Computed values

r2SCAN+U gives monoclinic Mn3YLiO8 (Cm) a volume of the unit cell of 287.0 Å³ and a number of formula units Z of 2.